Calculated properties

Ba2Ga2Se5 (Pbca) by r2SCAN meta-GGA → cell volume V 2117 Å³, number of formula units Z 8
TaTiCrC (P-3m1, #164) by DFT (PBE) → unit cell volume (Z = 2) 104.5 Å³, volume per atom 13.06 Å³
ordered Ge1.5SnSi0.5N4 (Pm, #6) by MACE-MPA-0 (machine-learned potential) → unit-cell volume 192.1 Å³, number of atoms in the cell 14, volume per atom 13.72 Å³
Y3NiPdCuAl3 (P-6) by r2SCAN meta-GGA → unit cell volume (Z = 1) 171.0 Å³
CrMoPAs3 (Cm, #8) by HSE06 hybrid DFT → unit cell volume (Z = 2) 179.6 Å³, volume per atom 14.97 Å³
Pd3ThSe4 (P42/mmc, #131) by r²SCAN+rVV10 → unit cell volume 343.7 Å³, number of formula units Z 2
AlHf2NbO8 (Cmm2, #35) by DFT (PBEsol) → cell volume 271.8 Å³, number of atoms in the cell 24
Ga4AlP4As (Imm2) by GFN1-xTB (tight binding) → cell volume 448.6 Å³, number of formula units Z 2
SiSn (Cm) by DFT (PBE) → unit-cell volume 675.7 Å³, number of formula units Z 12
GeBiSbTe4 (R3m, #160) by DFT-LDA → unit-cell volume (hexagonal axes, Z = 3) 638.7 Å³
zinc-blende AlP (F-43m) by DFT (PBE) → conventional cell volume (8 atoms) 167.0 Å³
SrO2 (I4/mmm, #139) by DFT (PBEsol) → unit cell volume 82.33 Å³, number of atoms in the cell 6, volume per atom 13.72 Å³
CaPt4Ge2 (P42/mnm, #136) by MACE-MPA-0 (machine-learned potential) → unit-cell volume 246.0 Å³, number of atoms in the cell 14
Y2H2ClI3 (P3m1, #156) by rVV10 → conventional cell volume 200.2 Å³, number of atoms in the cell 8
SrPdCd2 (Cmcm, #63) by r2SCAN meta-GGA → volume of the conventional unit cell 385.1 Å³, number of atoms in the cell 16
β-PbO2 by B3LYP → volume of the conventional unit cell (Z = 2) 86.90 Å³, volume per atom 14.48 Å³
In3AlSb2As2 (C2, #5) by r2SCAN meta-GGA → unit-cell volume 481.8 Å³, number of formula units Z 2
α-Al2O3 (R-3c) by DFT-LDA → unit-cell volume (hexagonal axes) 249.9 Å³, number of atoms in the cell 30
Cd6S3Se2Te (P3m1) by SevenNet-l3i5 (machine-learned potential) → volume of the conventional unit cell (Z = 1) 348.0 Å³
TaWGe2Si2 (Amm2) by PET-MAD-S 1.6 (machine-learned potential) → cell volume 176.2 Å³, number of formula units Z 2
MgYNO (P4/mmm) by DFT (PBEsol) → unit cell volume (Z = 1) 50.02 Å³
Ba2AuP2 (C2/m, #12) by r²SCAN+rVV10 → volume of the unit cell (Z = 4) 546.4 Å³
RbK2MoS4 (C2, #5) by r²SCAN+rVV10 → conventional cell volume 461.6 Å³, number of atoms in the cell 16
Cs3La2ScS6 (Cm, #8) by PET-MAD-S 1.6+D3(BJ) (machine-learned potential) → conventional cell volume 716.1 Å³, number of atoms in the cell 24